r²SCAN+rVV10 with HSE06 band edges predicts that the ScS(100)/monoclinic Al2O3(100) contact (remark: this method failed a lab check: a barrier's change between two metals on one substrate) has an electron barrier of 1.30 eV and a hole barrier of 5.34 eV.
r²SCAN with HSE06 band edges gives PdGa on Ge(110) (remark: this method failed its lab check) an electron barrier of 0.56 eV and a hole barrier of 0.09 eV.
r²SCAN+rVV10 with HSE06 band edges predicts that the interface between Pt(111) and Si-ended La2SiO5(010) (X1 oxyorthosilicate type) has an electron barrier of 3.19 eV.
r²SCAN+rVV10 with HSE06 band edges gives the Ti3AlC2(0001)/Si(100) contact (remark: this method failed a lab check: a barrier's change between two metals on one substrate) an electron barrier of 0.519 eV and a hole barrier of 0.597 eV.